First-principles data

With PBEsol, we obtain for Al₅ScN₆ [P4̄m2] ((110) biaxial strain, ε = +0.8%) an energy difference ΔE with respect to the unstrained lattice of 0.957 meV/atom and an average in-plane stress (tensile positive) of 1.789 GPa. Calculations on scheelite-type VLuO₄ (+2.4% biaxial (110) strain at constant perpendicular cell length) with PBEsol yield an energy difference ΔE with respect to the unstrained lattice of 13.55 meV/atom and an average in-plane stress (tensile positive) of 7.632 GPa.